Calculated properties

Calculations on Bi2Cu2O4PuS2 (I4/mmm) with r2SCAN yield a formation energy relative to the convex hull of 12 meV/atom, a cohesive energy E_c of 4.51 eV per atom, a DOS(E_F) of 0.40 per eV per atom, a bare linear specific-heat coefficient γ_b of 10.3 mJ/(mol K²), a volumetric mass density of 8.97 g cm⁻³ and a heat of formation with spin-orbit effects included of -1.448 eV per atom.